DFT results

Formula & Symmetry & System & Functional & Remark & Result \\
\hline
Al$_{2}$Fe$_{3}$La & P6/mmm & - & r2SCAN meta-GGA & - & Bader volume averaged over La sites 21.7 Å3; Bader volume averaged over Fe sites 18.1 Å3; Bader volume averaged over Al sites 12.5 Å3 \\
Sc$_{6}$SiSe$_{5}$ & C2/m & - & r2SCAN meta-GGA & - & Sc-3d N(E$_{F}$) per eV per Sc atom 0.89; Si-3p N(E$_{F}$) per eV per Si atom 0.048; Se-4p N(E$_{F}$) per eV per Se atom 0.060 \\
FeSi-type CoSi & - & - & rev-vdW-DF2 & - & Co spin magnetic moment m$_{s}$ 0.00 μ_B \\
R$\bar{3}$c Al$_{2}$O$_{3}$(11$\bar{2}$3) with a P4/mmm MnIr(110) overlayer & - & - & r²SCAN+rVV10 & this method failed a lab check: work of separation & work of separation 2.38 J m⁻² \\
C$_{12}$H$_{8}$Eu$_{2}$N$_{4}$O$_{14}$ & C2/c & - & r²SCAN+rVV10 & - & m$_{h}$* (2° from c) 2.1 m_e; hole effective mass along the b axis 10 m_e; hole mass 2° off the bc-plane normal 18 m_e \\
(H3O)4(SO4)2·9H2O & Cm & - & r²SCAN+rVV10 shifted to the HSE06 gap & - & refractive index in the long-wavelength limit 1.47; ε$_{inf}$ 2.16; real refractive index (589 nm) 1.48; birefringence Δn at long wavelengths 0.008; birefringence at a wavelength of 589 nm 0.008; Abbe's number 90 \\
Ta$_{3}$NiS$_{6}$ & P6$_{3}$22 & - & r²SCAN with spin–orbit coupling & - & magnetocrystalline anisotropy constant -0.13 MJ/m³; magnetocrystalline anisotropy energy -0.14 meV per magnetic atom \\
CeLa$_{3}$Tl$_{4}$S$_{8}$ & R$\bar{3}$m & - & r²SCAN+rVV10 & - & distance between the nearest cerium and sulfur atoms 2.87 angstrom; distance between the nearest lanthanum and sulfur atoms 2.89 angstrom; distance between the nearest thallium and sulfur atoms 3.25 angstrom \\
HgCdTe (Hg fraction 0.5625)/Zn$_{0.5}$Mg$_{0.5}$Se$_{0.125}$Te$_{0.875}$ heterojunction, pseudomorphic on Zn$_{0.0625}$Mg$_{0.9375}$Te(001) & - & - & HSE06 with spin–orbit coupling & - & conduction band offset (second layer relative to the first layer) 1.282 eV; valence band offset (first layer relative to the second layer) 0.593 eV; theoretical band gap of the first layer 0.297 eV; theoretical band gap of the second layer 2.172 eV \\
Pb$_{2}$Sb$_{2}$O$_{4}$BrCl & Amm2 & uniaxial [001] strain of +1.6% & GGA-PBEsol & - & lowest q = 0 optical phonon frequency ν$_{opt}$ (minus sign if imaginary) 59.34 cm⁻¹; ⟨ε$_{∞}$⟩ 6.104; n$_{∞}$ (orientational average) 2.471 \\
AlPd$_{2}$Zr$_{2}$ & C2/c & - & r2SCAN meta-GGA & - & spectral position of the reflectivity minimum 440 nm; minimum reflectance of the dip 42 % \\
BaTm$_2$NiO$_5$ & Immm & - & r²SCAN+U & - & net magnetisation without the 4f contribution 0.00 μB per formula unit \\
C$_{9}$H$_{11}$AlO$_{2}$Se & P$\bar{1}$ & - & r²SCAN+rVV10 & - & energy above the ground-state hull 284 meV atom⁻¹; cohesive energy of the solid 4.74 eV atom⁻¹; mass per unit volume 1.68 g cm⁻³ \\
NiMg$_{2}$O$_{3}$ & Immm & - & HSE06 hybrid DFT & - & size of the largest magnetic moment inside any nickel atomic sphere 1.69 μ_B \\
RhRuSrSi$_{2}$ & I$\bar{4}$m2 & - & GGA-PBEsol & - & lowest q = 0 optical phonon frequency ν$_{opt}$ (minus sign if imaginary) 137.5 cm⁻¹; ab-plane electron-phonon resistivity at 300 K 24.45 uOhm cm; phonon-limited resistivity along the c axis at 300 K 13.09 uOhm cm; electron-phonon mass enhancement parameter λ 0.272; 300 K electron mean free path 8.918 nm \\
Sr4ZnRe2O12 & R-3m & - & HSE06 hybrid DFT & - & theoretical minimum direct energy gap 3.30 eV; theoretical band gap in the presence of spin-orbit coupling 3.24 eV; theoretical E$_{g}$^dir (with SOC) 3.24 eV \\
Sn$_{2}$RhCa$_{8}$ & C2/m & - & r2SCAN meta-GGA & metallic, and in good metals electrons carry most of the heat & B/G 1.68; longitudinal sound velocity v$_{L}$ 4.14 km/s; transverse acoustic velocity 2.38 km/s; average elastic wave velocity v$_{m}$ 2.65 km/s; Debye temperature 252 K; minimum lattice thermal conductivity κ$_{min}$ 0.51 W m-1 K-1 \\
RhNi$_{4}$Mo & F$\bar{4}$3m & - & r2SCAN meta-GGA & - & mean-field critical temperature 182 K; paramagnetic Curie temperature θ$_{p}$ 182 K \\
BaSi$_{6}$/Si(001) & - & - & r2SCAN meta-GGA & - & interfacial energy 0.28 J m⁻² \\
YBiS3 & P21/m & - & r²SCAN+rVV10 & - & EFG tensor eigenvalue V$_{zz}$ for Y 3.14 ×10²¹ V/m²; yttrium electric field gradient (EFG) asymmetry parameter 0.09; EFG tensor eigenvalue V$_{zz}$ for Bi -10.8 ×10²¹ V/m²; bismuth electric field gradient (EFG) asymmetry parameter 0.42; absolute value of eQV_zz/h at the bismuth nucleus 110 MHz; highest-frequency Bi NQR line 18.1 MHz \\
MnAs2O6 & P-31m & - & r²SCAN+U & without LO-TO splitting & top zone-centre optical mode 741 cm⁻¹ \\
calcium ferrite-type In$_{2}$SrO$_{4}$ & - & uniaxial [001] strain of +1.2% & PET-MAD-S 1.6+D3(BJ) (machine-learned potential) & - & ΔE vs. the undeformed cell 1.115 meV atom⁻¹; longitudinal stress in uniaxial tension (+) or compression (−) 2.250 GPa \\
RuYLa$_{2}$ & Cmcm & 99Ru Mössbauer spectrum & r2SCAN meta-GGA & - & ruthenium isomer shift referenced to metallic ruthenium 0.20 mm/s; signed quadrupole coupling constant (QCC) of Ru -0.35 mm/s; EFG tensor eigenvalue V$_{zz}$ for Ru -4.52 ×10²¹ V/m²; ruthenium electric field gradient (EFG) asymmetry parameter 0.54 \\
Cr$_{3}$TeI$_{6}$Br & P3m1 & - & r²SCAN+U+rVV10 & - & magnetic moment per atom 0.82 μB/atom \\